We ran PBEsol+DMFT on Rh3Co7 [P-6m2] and found that its maximum PM-phase persistent d-shell moment is 0.846 μB and its max. d-shell μ_inst is 1.665 μB.

We ran PBEsol on the (010) InAl3P3As surface [#8] (6.0 Å thick film) and found that its surface IP is 5.48 eV.